First-principles data

Within HSE06, a nitrogen-on-oxygen substitution in inverse spinel Zn2SnO4 (#91) (site 8d at 0.26 0.48 0.99) is found to have an E_ZPL (hole capture, initial charge -1) of 1.83 eV, a lattice relaxation energy for hole capture by the -1 charge state of 0.94 eV, an average vibrational quantum for hole capture by a center of charge -1 of 50 meV, a Huang–Rhys factor (lower bound) for hole capture in the -1 charge state of 18.6, a ΔEb (classical, nonradiative hole capture, q = -1) of 0.21 eV and a peak photon energy emitted if hole capture by the -1 charge state is radiative of 0.89 eV.
Within r2SCAN, Al2O3 (#58) is found to have a conduction-band density-of-states effective mass of 0.46 m₀, an effective conduction band density of states (300 K) of 7.8e+18 cm⁻³, an energy separation between the two lowest conduction bands of 1.49 eV, a hole mass of 2.4 m₀, a hole density-of-states effective mass of 9.9 m₀ and a Nv at room temperature of 7.8e+20 cm⁻³.